Computed values

Calculations on amorphous Ta72Si17Ba11 oxide with r2SCAN with HSE06's shift (remark: a learned potential made the glass) yield a computed Tauc optical gap of 4.774 eV and an index of refraction at 633 nm of 1.949. Calculations on non-crystalline titanium lead oxide (Ti$_{0.8}$Pb$_{0.2}$O$_{1.8}$) with r2SCAN (remark: a learned potential made the glass) yield a static relative permittivity ε$_r$ of 30.6. With r2SCAN, we obtain for Rb2YPuO6 (space group Fm-3m) a 1D u$_{rms}$(Rb) at 0 K of 0.044 Å, a 1D u$_{rms}$(Y) at 0 K of 0.035 Å, a 1D u$_{rms}$(Pu) at 0 K of 0.024 Å and a 1D u$_{rms}$(O) at 0 K of 0.062 Å. With r2SCAN, we obtain for the (100) YbGa$_2$Al$_2$ surface (space group No. 139) (6.2 Å film) (remark: doubtful) a DOS within ~0.2 eV of E$_F$ of 2.205 states/eV per atom. With PBEsol, we obtain for Cu5SnSb (space group P4/mmm) a frequency of the lowest Γ-point optical mode (negative values denote imaginary frequencies) of 78.58 cm^-1, an ab-plane electron-phonon resistivity at room temperature of 7.965 μΩ cm, an e-ph resistivity at room temperature (I ∥ c) of 9.935 μΩ cm, a total EPC strength λ of 0.292 and an electron mean free path λ (300 K) of 13.95 nm. Calculations on KInTe2 (space group I4/mcm) with r2SCAN yield a density of 4.83 g/cm3, a ΔE vs. competing phases of -74 meV/atom and a cohesive energy (E$_{coh}$) of 2.84 eV atom⁻¹. Calculations on C$_8$H$_{16}$N$_2$O$_6$Zn (space group No. 14) with r2SCAN+rVV10 yield an energy offset between the first and second valence bands of 0.00 eV. With r2SCAN+rVV10 with HSE06 band edges, we obtain for a vertical molybdenum ditelluride/tin diselenide heterostructure of monolayers (remark: unreliable, as it has next to no gap; this method failed a lab check: barrier for holes) a valence-band offset (bottom layer minus the top layer) of -1.232 eV. With HSE06, we obtain for the (010) KAuS$_5$ surface (space group No. 72) (S-terminated, with 2 S and AuS$_2$ beneath, from the bulk band edges) a surface ionization potential (IP) of 6.49 eV. Calculations on Ag2MgSnSe4 (space group I-4) with HSE06+SOC yield an undoped thermopower at 900 K with ∇T along a of -539 μV/K and a Seebeck tensor component S$_{cc}$ at 900 K without doping of -502 μV/K. With r2SCAN with HSE06 band edges, we obtain for a Ca-on-Al antisite defect (CaAl) in Ca$_3$Al$_2$P$_4$ (space group No. 15) (remark: further charges may be stable) a N$_{unpaired}$ (q = 0) of 1 and a N$_{unpaired}$ (q = -1) of 0.00. With a dielectric-dependent hybrid+SOC, we obtain for the PbTi$_{0.75}$Zr$_{0.25}$O$_3$/potassium niobate heterojunction grown on GdScO$_3$(001) a valence-band offset (first layer minus the second layer) of 0.889 eV, a computed bandgap of the first layer of 2.486 eV and a computed bandgap of the second layer of 2.932 eV.